Computed values

When Ba₂Al(PO₄)₂(OH) (P2₁/m) is calculated with r²SCAN, the unit cell volume (Z = 2) is 369.0 Å³.
We ran PBEsol on Ti2Ta2Ru5Ni (P4mm) and found that its unit cell volume is 142.9 Å³ and its number of atoms in the cell is 10.
We ran HSE06 on Nb₂FeNi₉ (P4/mmm) (remark: doubtful) and found that its unit cell volume is 140.8 Å³, its number of formula units Z is 1 and its volume per atom is 11.73 Å³.
When ordered Cd₀.₆Zn₀.₄Te (I-4m2) is calculated with r2SCAN+rVV10, the unit cell volume is 638.3 Å³ and the number of atoms in the cell is 20.